EuYbPd₂Pb₄ in Amm2 by r2SCAN => electrons per atom (filled shells, Pb 6p) 2.5, band centre from the Fermi level (filled shells, Pb 6p) -2.65 eV
ordered Hf₁.₅Zr₂.₅N in Ibam by r2SCAN => electrons per atom (filled shells, Hf 5d) 2.7, band centre from the Fermi level (filled shells, Hf 5d) -1.95 eV, electrons per atom (filled shells, Zr 4d) 3.0, band centre from the Fermi level (filled shells, Zr 4d) -1.52 eV, electrons per atom (filled shells, N 2p) 4.1, band centre from the Fermi level (filled shells, N 2p) -5.02 eV
Cs₂Th(NO₃)₆ in P2₁/c by r2SCAN => electrons per atom (filled shells, N 2p) 1.8, band centre from the valence band top (filled shells, N 2p) -7.37 eV, electrons per atom (filled shells, O 2p) 4.4, band centre from the valence band top (filled shells, O 2p) -2.76 eV
BiAl₂BO₆ in C2/c by r2SCAN => electrons per atom (filled shells, B 2p) 1.0, band centre from the valence band top (filled shells, B 2p) -5.47 eV, electrons per atom (filled shells, O 2p) 5.1, band centre from the valence band top (filled shells, O 2p) -2.77 eV
FrSi(P2O7)F in P21 by r2SCAN => electrons per atom (filled shells, Si 3p) 0.9, band centre from the valence band top (filled shells, Si 3p) -6.89 eV, electrons per atom (filled shells, P 3p) 1.1, band centre from the valence band top (filled shells, P 3p) -5.82 eV, electrons per atom (filled shells, O 2p) 5.1, band centre from the valence band top (filled shells, O 2p) -3.23 eV
Y₃Pt₄Ge₂ in C2/m by r2SCAN => electrons per atom (filled shells, Y 4d) 2.0, band centre from the Fermi level (filled shells, Y 4d) -2.93 eV, electrons per atom (filled shells, Pt 5d) 9.0, band centre from the Fermi level (filled shells, Pt 5d) -3.53 eV, electrons per atom (filled shells, Ge 4s) 1.4, band centre from the Fermi level (filled shells, Ge 4s) -9.28 eV
α-KErW₂O₈ by r2SCAN => electrons per atom (filled shells, K 3p) 6.0, band centre from the valence band top (filled shells, K 3p) -10.89 eV, electrons per atom (filled shells, Er 5d) 1.1, band centre from the valence band top (filled shells, Er 5d) -2.69 eV, electrons per atom (filled shells, W 5d) 3.1, band centre from the valence band top (filled shells, W 5d) -3.79 eV
C14H18Br4GeN2 in Cmce by r²SCAN+rVV10 => electrons per atom (filled shells, Ge 4p) 1.5, band centre from the valence band top (filled shells, Ge 4p) -3.87 eV, electrons per atom (filled shells, C 2p) 2.8, band centre from the valence band top (filled shells, C 2p) -4.83 eV, electrons per atom (filled shells, Br 4p) 5.4, band centre from the valence band top (filled shells, Br 4p) -1.38 eV
LiZn(CO₃)(OH) in Pmn2₁ by r2SCAN => electrons per atom (filled shells, O 2p) 5.0, band centre from the valence band top (filled shells, O 2p) -3.26 eV
V₃WAl in P-1 by r2SCAN => electrons per atom (filled shells, V 3d) 4.0, band centre from the Fermi level (filled shells, V 3d) -1.48 eV, electrons per atom (filled shells, W 5d) 5.1, band centre from the Fermi level (filled shells, W 5d) -2.51 eV, electrons per atom (filled shells, Al 3p) 2.5, band centre from the Fermi level (filled shells, Al 3p) -3.24 eV
SrBiGaO₄ in Cmcm by r2SCAN => electrons per atom (filled shells, Bi 6s) 1.7, band centre from the valence band top (filled shells, Bi 6s) -8.71 eV, electrons per atom (filled shells, Bi 6p) 1.4, band centre from the valence band top (filled shells, Bi 6p) -3.70 eV, electrons per atom (filled shells, Ga 4s) 0.5, band centre from the valence band top (filled shells, Ga 4s) -5.57 eV
Pd₁₄InTe in P4/mmm by r2SCAN => electrons per atom (filled shells, Te 5s) 1.7, band centre from the Fermi level (filled shells, Te 5s) -12.61 eV, electrons per atom (filled shells, Te 5p) 3.7, band centre from the Fermi level (filled shells, Te 5p) -5.61 eV
K₅TcO₄Cl₂ in Amm2 by r2SCAN => electrons per atom (filled shells, Cl 3p) 5.8, band centre from the valence band top (filled shells, Cl 3p) -4.05 eV
BaHfSe₃ in C222₁ by r²SCAN+rVV10 => electrons per atom (filled shells, Ba 5p) 6.0, band centre from the Fermi level (filled shells, Ba 5p) -13.59 eV, electrons per atom (filled shells, Hf 5d) 2.8, electrons per atom (filled shells, Se 4p) 4.8, band centre from the Fermi level (filled shells, Se 4p) -2.54 eV
Sc₂MnRh₅B₂ in P4/mbm by r2SCAN => electrons per atom (filled shells, Sc 3d) 1.7, band centre from the Fermi level (filled shells, Sc 3d) -2.71 eV, electrons per atom (filled shells, Mn 3d) 5.5, band centre from the Fermi level (filled shells, Mn 3d) -2.68 eV, electrons per atom (filled shells, Rh 4d) 8.3, band centre from the Fermi level (filled shells, Rh 4d) -3.08 eV
Bi2Sn3Te2S4 in R-3m by r²SCAN+rVV10 => electrons per atom (filled shells, Te 5s) 1.9, band centre from the valence band top (filled shells, Te 5s) -11.21 eV, electrons per atom (filled shells, Te 5p) 4.3, band centre from the valence band top (filled shells, Te 5p) -2.78 eV, electrons per atom (filled shells, S 3p) 4.6, band centre from the valence band top (filled shells, S 3p) -3.51 eV